Computed values

HSE predicts that MnPtHf in I4mm has a magnetic moment of 0.00 μB/formula unit. r2SCAN-L gives Nb2VS3Se3 in P3m1 (remark: another spin order may be lower) a magnetic moment of 1.16 μB/formula unit. HISS gives La2MnPd3P4 in P-4m2 (remark: not the ground state) a magnetic moment of 4.52 μB/formula unit. r2SCAN+U+rVV10 predicts that Mo3Rb2O10 in Pnma has a magnetic moment of 0.00 μB/formula unit. r2SCAN+U predicts that CrP2O6 in C2/c has a magnetic moment of 0.00 μB/formula unit. LDA predicts that CoRh2Pt in I-4m2 has a magnetic moment of 1.84 μB/formula unit. r²SCAN gives C49 HfGe2 a magnetic moment of 0.00 μB/formula unit. r²SCAN gives MnVBaH6 in Ima2 a magnetic moment of 0.00 μB/formula unit.